First-principles data

Crystal	Symmetry	System	Theory	Remark	Result
Bi2InCrO6	P21/c	(10-1)-oriented surface, 2 O termination above O, Bi2InCr, O, 2 O and O, from the bulk band edges	r²SCAN+U	-	surface electron affinity χ 3.1 eV
La2PdAg2	Amm2	-	DFT (r2SCAN)	-	bulk modulus 63 GPa
substitutional Al on Ge or Si sites at the Si0.5Ge0.5/Si(001) interface	-	0.84×10¹⁴ per cm²	DFT (r2SCAN)	the alloy is an ordered stand-in	energy of segregation from the silicon interior to the interface -0.30 eV; energy to transfer the dopant from the Si0.5Ge0.5 interior to the interface 0.08 eV
HfZrSSe3	Cm	sheet, 2 layers	r²SCAN+D3(BJ)	-	cleavage energy Ecl 0.4 J/m^2
Si4CGe3	Amm2	-	BLYP	doubtful: it includes the strain energy of another functional's geometry	formation energy from the elements 0.3 eV per atom
InGaZnO4	P2/m	Ga on Zn's site next to a vacancy of In, an ordered alloy	DFT (r2SCAN)	Ga_Zn–v_In can rearrange into a lower defect	trap level Et − Ev (1−/2−) 0.45 eV
Hf2SnPtSe8	P2/m	-	rVV10	-	density of states N(E) averaged over approximately EF ± 0.4 eV 0.284 states/eV per atom
ZrSiTe4	Cmc21	-	r²SCAN+rVV10	-	shortest Si–Te distance 2.61 Å; Te–Te nearest-neighbor distance 2.74 Å; shortest Zr–Si distance 2.80 Å
Ag3NbTe2Se2	Cmm2	-	r²SCAN+rVV10	-	max. phonon frequency 291 cm^-1; maximum longitudinal phonon frequency at the Gamma point 288 cm^-1; DOS-weighted average phonon frequency ωav 129 cm^-1; Debye temperature from the mean lattice vibrational frequency 247 K; largest phonon DOS gap 41 cm^-1; zero-point vibrational energy 24.0 meV/atom
film of Ga (010) on lithium niobate-structured LiTaO3 (10−10)	-	-	r²SCAN+rVV10	-	interface spacing 1.25 Å
Nb4AlC3	P63/mmc	dilute Co solute	DFT (r2SCAN)	it replaces Al	heat of solution ΔH_sol at the solubility limit 1.45 eV; misfit volume ΔV -1.7 Å³ per solute atom; magnetic moment m of the solute 1.9 μ_B
CrICl2	C2/m	-	hybrid DFT (HSE06)	-	calculated single-layer band gap 2.89 eV
NaGdPd2F8	I422	-	DFT (r2SCAN)	-	hole effective density of states (Nv) at 300 K 1.7e+21 cm⁻³; spacing between the uppermost valence band and the next one of like spin 0.00 eV; energy separation between the spin-up and spin-down valence-band maxima 0.00 eV
anti-ThCr2Si2-type La2BiO2	-	-	hybrid DFT (HSE06)	-	volume per atom 24 Å3/atom
Y2(CN2)NBr	Cmmm	-	DFT (r2SCAN)	-	Bader partial charge averaged over Y sites 2.08 e; Bader partial charge averaged over C sites 1.79 e; Bader partial charge averaged over N sites -1.72 e; Bader partial charge averaged over Br sites -0.78 e
Si2Te3	Cm	temperature: 300	r²SCAN+rVV10	-	lattice thermal conductivity along the most conductive direction at 300 K (BTE, r2SCAN) 0.90 W m⁻¹ K⁻¹; isotropic average of the lattice thermal conductivity tensor at 300 K without isotopic disorder (phonon Boltzmann equation, r2SCAN meta-GGA) 0.68 W m⁻¹ K⁻¹; four-phonon (4ph) share of scattering among the phonons responsible for heat transport at 300 K from the Peierls–Boltzmann equation in r2SCAN 28.0 %; phonon MFP at 50% of cumulative κL at 300 K from the Boltzmann transport equation with r2SCAN 10.0 nm; κL along a at 300 K (BTE, r2SCAN) 0.90 W m⁻¹ K⁻¹; lattice thermal conductivity along the b axis at 300 K (BTE, r2SCAN) 0.80 W m⁻¹ K⁻¹
RhIrPt2	P4mm	-	DFT (r2SCAN)	-	unscreened Drude ħω_p 7.28 eV; lowest principal unscreened plasma frequency 6.42 eV; plasmonic FOM (−Re ε/Im ε) at 633 nm 0.98; solar absorptance αs (opaque) 18 %; visible light transmittance of a 10 nm film 12 %; width of the hyperbolic region 0.00 eV
Zn2ZrF8	C2/m	(100)-oriented surface, 9.4 Å film	hybrid DFT (HSE06)	-	mean nearest-neighbour (NN) spacing 1.994 Å; film thickness measured between the outermost atomic centers 7.424 Å; smallest interatomic separation 1.968 Å
NaLiZnS2	P3m1	-	DFT (r2SCAN)	-	shortest Zn–S distance 2.31 Å; shortest Li–S distance 2.35 Å; shortest Na–S distance 2.82 Å
amorphous As16S84	-	-	r²SCAN+rVV10	a learned potential made the glass	high-frequency dielectric constant 4.94; static dielectric constant (electronic + ionic) 5.82
SrSeF	Immm	-	DFT (r2SCAN)	-	L* (CIELAB colour) 61; a* coordinate in CIELAB color space -6; CIELAB b* (+ yellow, − blue) -1; C*ab 6
La2Cr2C3	C2/m	-	DFT (r2SCAN)	-	stiffness coefficient c11 220 GPa; stiffness coefficient c12 74.7 GPa; stiffness coefficient c13 82.3 GPa; stiffness coefficient c22 180 GPa; stiffness coefficient c23 96.8 GPa; stiffness coefficient c33 204 GPa
Y3RhPt2Al2Sn	Amm2	-	DFT (r2SCAN)	-	resistivity × MFP, worst axis 23.7 ×10⁻¹⁶ Ω m²
NaMgSb	F-43m	-	DFT (LDA)	doubtful	average ε∞ 9.397; long-wavelength index of refraction (isotropic average) 3.065